- Nb₁₂SbSn₃ [Fm3̄]: DFT (r2SCAN) density 8.89 g/cc, energy above the convex hull of competing phases 1 meV/atom, cohesive energy 5.85 eV per atom, density of states at the Fermi energy 1.34 per eV per atom
- NaSeTeTl [I2₁2₁2₁]: DFT (PBEsol) density 5.166 g/cc, average nearest-neighbor distance ⟨dNN⟩ 2.765 Å, a-axis length 6.785 Å, b 7.093 Å, average Tl-site bond length (4 nearest neighbors) 2.753 Å
- Ge₃O₂₀Ti₇ [Cmmm]: DFT (r2SCAN) density 4.78 g/cc, energy above the convex hull of competing phases 33 meV/atom, cohesive energy 6.20 eV per atom
- melt-quenched amorphous GaGe₃Se₆: r²SCAN+rVV10 (remark: a learned potential made the glass) density 4.57 g/cc
- BaMg2O3 [Cmc21]: DFT (r2SCAN) density 4.29 g/cc, energy above the convex hull of competing phases 90 meV/atom, cohesive energy 5.14 eV per atom
- AgCd₂FeTe₄ [I4̄2m]: r²SCAN+rVV10 density 5.85 g/cc, cohesive energy 2.84 eV per atom
- Al₄Ir₂Pt [R3̄m]: DFT (r2SCAN) density 10.92 g/cc, average nearest-neighbor distance ⟨dNN⟩ 2.517 Å, a-axis length 4.215 Å, cell parameter along the c axis 20.39 Å, average Pt-site bond length (14 nearest neighbors) 2.778 Å
- amorphous cobalt-tungsten-boron (75 at.% Co, 5 at.% W and 20 at.% B): DFT (r2SCAN) (remark: a learned potential made the glass) density 9.23 g/cc
- Ge₂Mn [P4/mmm], antiferromagnetic order between adjacent (100) planes: DFT (PBEsol) density 7.688 g/cc, average nearest-neighbor distance ⟨dNN⟩ 2.468 Å
- Au₆LuSb₈Sc₅ [I4̄]: DFT (r2SCAN) density 9.41 g/cc, energy above the convex hull of competing phases 40 meV/atom, cohesive energy 3.97 eV per atom
- infinite-layer CuO₂Sr [P4/mmm]: r²SCAN+U density 5.76 g/cc, energy above the convex hull of competing phases 11 meV/atom; vs measured: CuO2Sr (Cmcm): density 5.32 g/cm³ (single crystal, X-ray density)
- AgF₅Mn [C2/c]: r²SCAN+U density 4.38 g/cc
- Cu₂MnO₂₄P₆V₃ [P1]: r²SCAN+U density 3.50 g/cc
- Ba₂Cu₂O₁₀PtSrY₂ [C2/m]: r²SCAN+U density 6.73 g/cc, energy above the convex hull of competing phases -7 meV/atom
- Ag₂F₈Nb [C2/m]: r²SCAN+rVV10 density 4.88 g/cc
- LiSbSe₂ [R3̄m]: DFT (PBEsol) density 5.312 g/cc, average nearest-neighbor distance ⟨dNN⟩ 2.798 Å, a-axis length 4.006 Å, cell parameter along the c axis 19.34 Å, average Li-site bond length (6 nearest neighbors) 2.777 Å
- GaGe₃La₂ [Pmm2]: DFT (r2SCAN) density 6.57 g/cc
- CaHf(BO3)2 [R-3]: DFT (r2SCAN) density 4.97 g/cc, energy above the convex hull of competing phases -2 meV/atom, cohesive energy 6.98 eV per atom
- melt-quenched amorphous Ti₁₅.₂Nb₁₂.₁W₃O₆₉.₇: r²SCAN+rVV10 (remark: a learned potential made the glass) density 4.512 g/cc, Young's modulus (Y) 96.0 GPa, mean cationic coordination number ⟨CN⟩ 5.61, average bond length d_avg 1.944 Å, ΔE_form -2.97 eV per atom
- NTa₃Zn₃ [Fd3̄m]: DFT (r2SCAN) density 12.93 g/cc, energy above the convex hull of competing phases -1 meV/atom, cohesive energy 5.27 eV per atom, density of states at the Fermi energy 0.52 per eV per atom
- LaNaSn₆ [Fm3̄m]: DFT (r2SCAN) density 6.69 g/cc, cohesive energy 3.34 eV per atom, density of states at the Fermi energy 0.358 per eV per atom
- CrF₈V [P1̄]: r²SCAN+U+rVV10 density 3.32 g/cc, energy above the convex hull of competing phases 6 meV/atom
- amorphous Si67Ca19Al14 oxynitride with 54% N: r²SCAN+rVV10 (remark: a learned potential made the glass) density 2.933 g/cc, Young's modulus (Y) 151.920 GPa, mean cationic coordination number ⟨CN⟩ 4.437, average bond length d_avg 1.919 Å, ΔE_form -2.034 eV per atom
- pyrite-type CdO₂: DFT (r2SCAN) density 6.39 g/cc, cohesive energy 2.92 eV per atom